Computed values

Formula & Space group & Theory & Result \\
\hline
trigonal La2Pd6In & P-3m1, #164 & r²SCAN & elastic constant C11 172 GPa; elastic constant C12 79.4 GPa; elastic constant C13 80.9 GPa; elastic constant C33 128 GPa; elastic constant C44 21.8 GPa; elastic constant C14 6.8 GPa \\
La6PSe5 & C2/m & r2SCAN+rVV10 & elastic constant C46 28.0 GPa \\